Calculations on AlFeV2 (space group No. 139) with r2SCAN yield an interband ε2 (0.5 eV) of 60, an interband ε2 (0.75 eV) of 43, an interband ε2 (1 eV) of 41, an interband ε2 (1.25 eV) of 35, an interband ε2 (1.5 eV) of 29 and an interband ε2 (2 eV) of 21.

With r2SCAN, we obtain for SnRh6Mg5 (space group No. 65) an interband ε2 (0.5 eV) of 46, an interband ε2 (0.75 eV) of 24, an interband ε2 (1 eV) of 16, an interband ε2 (1.25 eV) of 13, an interband ε2 (1.5 eV) of 14 and an interband ε2 (2 eV) of 14.

Calculations on LiBeB14 (space group Imma) with r2SCAN yield an interband ε2 (0.5 eV) of 28, an interband ε2 (0.75 eV) of 14, an interband ε2 (1 eV) of 9.5, an interband ε2 (1.25 eV) of 7.4, an interband ε2 (1.5 eV) of 5.4 and an interband ε2 (2 eV) of 2.4.

Calculations on BaSrLa2 (space group P4mm) with r2SCAN yield an interband ε2 (3 eV) of 4.7 and an interband ε2 (5 eV) of 1.9.

Calculations on SnPd6Te (space group No. 123) with r2SCAN yield an interband ε2 (0.5 eV) of 39, an interband ε2 (0.75 eV) of 38, an interband ε2 (1 eV) of 36, an interband ε2 (1.25 eV) of 35, an interband ε2 (1.5 eV) of 33 and an interband ε2 (2 eV) of 28.

Calculations on AgPt4 (space group No. 166) with r2SCAN yield an interband ε2 (0.5 eV) of 125, an interband ε2 (0.75 eV) of 70, an interband ε2 (1 eV) of 46, an interband ε2 (1.25 eV) of 35, an interband ε2 (1.5 eV) of 27 and an interband ε2 (2 eV) of 18.

Calculations on LaCaSr2Te4 (space group No. 10) with r2SCAN+rVV10 yield an interband ε2 (0.5 eV) of 0.13, an interband ε2 (0.75 eV) of 0.89, an interband ε2 (1 eV) of 0.96, an interband ε2 (1.25 eV) of 1.2, an interband ε2 (1.5 eV) of 1.0 and an interband ε2 (2 eV) of 0.45.

Calculations on Ni4SrAs2 (space group No. 65) with r2SCAN yield an interband ε2 (3 eV) of 6.5 and an interband ε2 (5 eV) of 6.3.